Simulation summary

Q: What does DFT (r2SCAN) give for Ce$_3$B$_2$N$_4$ (Immm)?
A: The distance to the convex hull is 0.0 meV atom⁻¹, the total density of states (TDOS) at E$_F$ is 0.63 per eV per atom, the band value of the electronic specific heat coefficient is 13.41 mJ/(mol K²) and the theoretical density is 7.10 g cm⁻³.
When it is measured, the density is 6.86 g/cm³ (orthorhombic, single crystal, calculated from X-ray cell).

Q: What does DFT (r2SCAN) give for Y$_4$CuS$_3$ (Cmmm)?
A: The distance to the convex hull is 35 meV atom⁻¹, the crystal binding energy relative to isolated atoms is 5.40 eV atom⁻¹, the total density of states (TDOS) at E$_F$ is 0.63 per eV per atom, the band value of the electronic specific heat coefficient is 11.84 mJ/(mol K²) and the theoretical density is 4.93 g cm⁻³.

Q: What does DFT (r2SCAN) give for Au$_7$In$_2$SnBi$_2$ (C2/m)?
A: The distance to the convex hull is 106 meV atom⁻¹, the crystal binding energy relative to isolated atoms is 3.07 eV atom⁻¹, the total density of states (TDOS) at E$_F$ is 0.38 per eV per atom, the band value of the electronic specific heat coefficient is 10.6 mJ/(mol K²), the theoretical density is 12.79 g cm⁻³ and the ΔH$_f$ (incl. SOC) is -0.009 eV atom⁻¹.

Q: What does DFT (r2SCAN) give for Sc$_2$FeC$_2$ (C2/m)?
A: The distance to the convex hull is 32 meV atom⁻¹, the crystal binding energy relative to isolated atoms is 6.04 eV atom⁻¹, the total density of states (TDOS) at E$_F$ is 0.35 per eV per atom, the band value of the electronic specific heat coefficient is 4.10 mJ/(mol K²) and the theoretical density is 4.21 g cm⁻³.

Q: What does DFT (r2SCAN) give for SrAuGe$_2$ (Cmcm)?
A: The distance to the convex hull is 34 meV atom⁻¹, the crystal binding energy relative to isolated atoms is 3.79 eV atom⁻¹, the total density of states (TDOS) at E$_F$ is 0.35 per eV per atom, the band value of the electronic specific heat coefficient is 3.32 mJ/(mol K²), the theoretical density is 7.77 g cm⁻³ and the ΔH$_f$ (incl. SOC) is -0.558 eV atom⁻¹.

Q: What does DFT (r2SCAN) give for La$_3$Au$_2$Ga$_3$ (Cmcm)?
A: The distance to the convex hull is 57 meV atom⁻¹, the crystal binding energy relative to isolated atoms is 4.21 eV atom⁻¹, the total density of states (TDOS) at E$_F$ is 0.74 per eV per atom, the band value of the electronic specific heat coefficient is 14.08 mJ/(mol K²), the theoretical density is 8.53 g cm⁻³ and the ΔH$_f$ (incl. SOC) is -0.834 eV atom⁻¹.

Task: estimate the DFT (r2SCAN) result for Ta2CrB6 (P6/mmm).
Answer: distance to the convex hull 35 meV atom⁻¹, crystal binding energy relative to isolated atoms 6.88 eV atom⁻¹, total density of states (TDOS) at E$_F$ 0.20 per eV per atom, band value of the electronic specific heat coefficient 4.23 mJ/(mol K²), theoretical density 10.09 g cm⁻³ and ΔH$_f$ (incl. SOC) -0.597 eV atom⁻¹

Q: What does DFT (r2SCAN) give for LaY$_3$Pd$_{12}$ (P4/mmm)?
A: The distance to the convex hull is 1 meV atom⁻¹, the crystal binding energy relative to isolated atoms is 4.96 eV atom⁻¹, the total density of states (TDOS) at E$_F$ is 0.27 per eV per atom, the band value of the electronic specific heat coefficient is 10.1 mJ/(mol K²) and the theoretical density is 9.98 g cm⁻³.

Q: What does DFT (r2SCAN) give for Pd$_5$CdAl$_4$ (P4/mmm)?
A: The distance to the convex hull is 18 meV atom⁻¹, the crystal binding energy relative to isolated atoms is 4.42 eV atom⁻¹, the total density of states (TDOS) at E$_F$ is 0.31 per eV per atom, the band value of the electronic specific heat coefficient is 7.4 mJ/(mol K²) and the theoretical density is 8.46 g cm⁻³.

Q: What does DFT (r2SCAN) give for SrCa3Zn (P21/m)?
A: The distance to the convex hull is 54 meV atom⁻¹, the crystal binding energy relative to isolated atoms is 1.95 eV atom⁻¹, the total density of states (TDOS) at E$_F$ is 0.81 per eV per atom, the band value of the electronic specific heat coefficient is 9.60 mJ/(mol K²) and the theoretical density is 2.29 g cm⁻³.

Q: What does DFT (r2SCAN) give for SrNi3Cu9 (C2/m)?
A: The distance to the convex hull is 53 meV atom⁻¹, the crystal binding energy relative to isolated atoms is 3.90 eV atom⁻¹, the total density of states (TDOS) at E$_F$ is 0.42 per eV per atom, the band value of the electronic specific heat coefficient is 12.7 mJ/(mol K²) and the theoretical density is 8.20 g cm⁻³.

Task: estimate the DFT (r2SCAN) result for Sr3In9Ga2 (Immm).
Answer: distance to the convex hull 39 meV atom⁻¹, crystal binding energy relative to isolated atoms 2.74 eV atom⁻¹, total density of states (TDOS) at E$_F$ 0.33 per eV per atom, band value of the electronic specific heat coefficient 10.8 mJ/(mol K²) and theoretical density 6.28 g cm⁻³

Task: estimate the DFT (r2SCAN) result for Bi$_3$O$_5$ (C2/m).
Answer: distance to the convex hull 70 meV atom⁻¹, crystal binding energy relative to isolated atoms 3.78 eV atom⁻¹, total density of states (TDOS) at E$_F$ 0.09 per eV per atom, band value of the electronic specific heat coefficient 1.76 mJ/(mol K²), theoretical density 9.05 g cm⁻³ and ΔH$_f$ (incl. SOC) -0.982 eV atom⁻¹

Task: estimate the DFT (r2SCAN) result for CaNi$_3$Ge$_2$ (P6/mmm).
Answer: distance to the convex hull 41 meV atom⁻¹, crystal binding energy relative to isolated atoms 4.40 eV atom⁻¹, total density of states (TDOS) at E$_F$ 0.71 per eV per atom, band value of the electronic specific heat coefficient 10.08 mJ/(mol K²) and theoretical density 6.73 g cm⁻³

Q: What does DFT (r2SCAN) give for CaYCu3 (Cmcm)?
A: The distance to the convex hull is 30 meV atom⁻¹, the crystal binding energy relative to isolated atoms is 3.74 eV atom⁻¹, the total density of states (TDOS) at E$_F$ is 0.63 per eV per atom, the band value of the electronic specific heat coefficient is 7.50 mJ/(mol K²) and the theoretical density is 5.20 g cm⁻³.

Task: estimate the DFT (r2SCAN) result for Mn$_2$Pd$_2$Au (C2/m).
Answer: distance to the convex hull 50 meV atom⁻¹, crystal binding energy relative to isolated atoms 4.04 eV atom⁻¹, total density of states (TDOS) at E$_F$ 0.31 per eV per atom, band value of the electronic specific heat coefficient 3.65 mJ/(mol K²), theoretical density 11.24 g cm⁻³ and ΔH$_f$ (incl. SOC) -0.426 eV atom⁻¹

Q: What does DFT (r2SCAN) give for Sr$_2$CaPt$_4$Ga$_3$ (P$\bar{4}$m2)?
A: The distance to the convex hull is 60 meV atom⁻¹, the crystal binding energy relative to isolated atoms is 4.60 eV atom⁻¹, the total density of states (TDOS) at E$_F$ is 0.49 per eV per atom, the band value of the electronic specific heat coefficient is 11.5 mJ/(mol K²), the theoretical density is 9.46 g cm⁻³ and the ΔH$_f$ (incl. SOC) is -0.874 eV atom⁻¹.

Task: estimate the DFT (r2SCAN) result for Y2AgIn2 (Amm2).
Answer: distance to the convex hull 36 meV atom⁻¹, crystal binding energy relative to isolated atoms 3.70 eV atom⁻¹, total density of states (TDOS) at E$_F$ 0.71 per eV per atom, band value of the electronic specific heat coefficient 8.40 mJ/(mol K²) and theoretical density 6.93 g cm⁻³

Q: What does DFT (r2SCAN) give for BaNiTiS$_3$ (Cmcm)?
A: The distance to the convex hull is 39 meV atom⁻¹, the crystal binding energy relative to isolated atoms is 4.97 eV atom⁻¹, the total density of states (TDOS) at E$_F$ is 0.23 per eV per atom, the band value of the electronic specific heat coefficient is 3.30 mJ/(mol K²) and the theoretical density is 4.84 g cm⁻³.

Task: estimate the DFT (r2SCAN) result for Zr6ZnAs2 (P-62m).
Answer: distance to the convex hull 21 meV atom⁻¹, crystal binding energy relative to isolated atoms 5.37 eV atom⁻¹, total density of states (TDOS) at E$_F$ 0.56 per eV per atom, band value of the electronic specific heat coefficient 11.88 mJ/(mol K²) and theoretical density 7.01 g cm⁻³

Q: What does r²SCAN+U give for FrEu$_2$Cr$_2$F$_{11}$ (I4/mmm)?
A: The distance to the convex hull is 63 meV atom⁻¹, the total density of states (TDOS) at E$_F$ is 0.72 per eV per atom, the band value of the electronic specific heat coefficient is 27.2 mJ/(mol K²), the theoretical density is 5.46 g cm⁻³ and the ΔH$_f$ (incl. SOC) is -3.463 eV atom⁻¹.

Q: What does DFT (r2SCAN) give for Ba3LaCd4 (P4/mmm)?
A: The distance to the convex hull is 5 meV atom⁻¹, the crystal binding energy relative to isolated atoms is 2.14 eV atom⁻¹, the total density of states (TDOS) at E$_F$ is 0.62 per eV per atom, the band value of the electronic specific heat coefficient is 11.68 mJ/(mol K²) and the theoretical density is 5.80 g cm⁻³.

Task: estimate the DFT (r2SCAN) result for Li$_2$LaTa$_2$O$_7$ (I4/mmm).
Answer: distance to the convex hull 53 meV atom⁻¹, crystal binding energy relative to isolated atoms 6.62 eV atom⁻¹, total density of states (TDOS) at E$_F$ 0.11 per eV per atom, band value of the electronic specific heat coefficient 3.0 mJ/(mol K²), theoretical density 7.24 g cm⁻³ and ΔH$_f$ (incl. SOC) -3.041 eV atom⁻¹

Q: What does DFT (r2SCAN) give for Zr2Cr2Si2C (C2/m)?
A: The distance to the convex hull is 68 meV atom⁻¹, the crystal binding energy relative to isolated atoms is 5.63 eV atom⁻¹, the total density of states (TDOS) at E$_F$ is 0.42 per eV per atom, the band value of the electronic specific heat coefficient is 7.00 mJ/(mol K²) and the theoretical density is 5.83 g cm⁻³.

Task: estimate the DFT (r2SCAN) result for LaRu2CP (Cmcm).
Answer: distance to the convex hull 16 meV atom⁻¹, crystal binding energy relative to isolated atoms 6.22 eV atom⁻¹, total density of states (TDOS) at E$_F$ 0.33 per eV per atom, band value of the electronic specific heat coefficient 3.85 mJ/(mol K²) and theoretical density 8.16 g cm⁻³

Q: What does DFT (r2SCAN) give for LaMgCu$_2$Si$_2$ (P$\bar{3}$m1)?
A: The distance to the convex hull is 43 meV atom⁻¹, the crystal binding energy relative to isolated atoms is 4.28 eV atom⁻¹, the total density of states (TDOS) at E$_F$ is 0.37 per eV per atom, the band value of the electronic specific heat coefficient is 5.16 mJ/(mol K²) and the theoretical density is 5.40 g cm⁻³.

Task: estimate the DFT (r2SCAN) result for Ba$_2$Pd$_6$AuSi (C2/m).
Answer: distance to the convex hull 35 meV atom⁻¹, crystal binding energy relative to isolated atoms 4.30 eV atom⁻¹, total density of states (TDOS) at E$_F$ 0.32 per eV per atom, band value of the electronic specific heat coefficient 7.6 mJ/(mol K²), theoretical density 8.67 g cm⁻³ and ΔH$_f$ (incl. SOC) -0.620 eV atom⁻¹

Task: estimate the r²SCAN+rVV10 result for BaSrAs$_3$ (Cmmm).
Answer: distance to the convex hull 115 meV atom⁻¹, crystal binding energy relative to isolated atoms 3.68 eV atom⁻¹, total density of states (TDOS) at E$_F$ 0.40 per eV per atom, band value of the electronic specific heat coefficient 4.70 mJ/(mol K²) and theoretical density 5.24 g cm⁻³

Task: estimate the r²SCAN+rVV10 result for CsAg$_4$Pb$_3$Cl$_{12}$ (R32).
Answer: distance to the convex hull 157 meV atom⁻¹, crystal binding energy relative to isolated atoms 2.98 eV atom⁻¹, total density of states (TDOS) at E$_F$ 0.40 per eV per atom, band value of the electronic specific heat coefficient 19.0 mJ/(mol K²), theoretical density 4.19 g cm⁻³ and ΔH$_f$ (incl. SOC) -1.011 eV atom⁻¹

Task: estimate the DFT (r2SCAN) result for Y$_2$CuGa (P4/mmm).
Answer: distance to the convex hull 60 meV atom⁻¹, crystal binding energy relative to isolated atoms 4.19 eV atom⁻¹, total density of states (TDOS) at E$_F$ 0.61 per eV per atom, band value of the electronic specific heat coefficient 5.76 mJ/(mol K²) and theoretical density 5.91 g cm⁻³

Q: What does DFT (r2SCAN) give for Y$_2$Ni$_2$Ga (Immm)?
A: The distance to the convex hull is 0.0 meV atom⁻¹, the crystal binding energy relative to isolated atoms is 4.63 eV atom⁻¹, the total density of states (TDOS) at E$_F$ is 0.57 per eV per atom, the band value of the electronic specific heat coefficient is 6.75 mJ/(mol K²) and the theoretical density is 6.60 g cm⁻³.

Task: estimate the DFT (r2SCAN) result for Bi$_3$Ni$_{18}$AsS$_{16}$ (I4/mmm).
Answer: distance to the convex hull 17 meV atom⁻¹, crystal binding energy relative to isolated atoms 4.12 eV atom⁻¹, total density of states (TDOS) at E$_F$ 0.26 per eV per atom, band value of the electronic specific heat coefficient 23.6 mJ/(mol K²), theoretical density 6.73 g cm⁻³ and ΔH$_f$ (incl. SOC) -0.405 eV atom⁻¹
In the lab, it shows a density of 6.35 g/cm³ (arsenohauchecornite, tetragonal, directly measured, natural mineral).